Computed values

PET-OMAD-S (machine-learned potential) predicts that Ta3Hf2 [C2/m] has a unit-cell volume of 190.2 Å³ and a number of formula units Z of 2. DFT-r2SCAN gives CaNi2Al9 [I41/amd] a unit-cell volume (Z = 4) of 766.6 Å³ and a volume per atom of 15.97 Å³. PET-OMat-S+D3(BJ) (machine-learned potential) gives BiAu3Na2KSb [R3m] a unit-cell volume (hexagonal axes, 24 atoms) of 613.7 Å³. rev-vdW-DF2 gives TaInSe4 [P-6m2] a unit-cell volume of 142.7 Å³, a number of formula units Z of 1 and a volume per atom of 23.79 Å³. DFT-PBE predicts that GaMnTi [P63/mmc] has a unit-cell volume (6 atoms) of 87.72 Å³. r2SCAN+rVV10 predicts that LaCo2As3 [I4/mmm] has a unit-cell volume of 465.1 Å³, a number of atoms in the cell of 24 and a volume per atom of 19.38 Å³. DFT-PBEsol predicts that ordered Hg0.4Zn0.6Se [R3m] has a unit-cell volume (hexagonal axes) of 744.8 Å³ and a number of atoms in the cell of 30. r2SCAN+U gives InFeZn3O6 [R3m] a unit-cell volume (hexagonal axes) of 392.4 Å³ and a number of atoms in the cell of 33. DFT-r2SCAN gives Sc2ZrSiO4(AsO4)2 [Imma] a unit-cell volume of 817.9 Å³ and a number of atoms in the cell of 72. r2SCAN+rVV10 gives Ag4K3Te4 [I-43m] a unit-cell volume (Z = 2) of 663.3 Å³ and a volume per atom of 30.15 Å³.